Simulation summary

crystal  symmetry  method  field gradient Vzz (Cr) [×10²¹ V/m²]  field gradient's asymmetry (Cr)  quadrupole coupling size (Cr) [MHz]  highest NQR line (Cr) [MHz]  field gradient Vzz (Mn) [×10²¹ V/m²]  field gradient's asymmetry (Mn)
C$_{16}$H$_9$CrMnO$_7$  P$\bar{1}$  r²SCAN+rVV10  3.51  0.05  12.7  6.37  3.48  0.15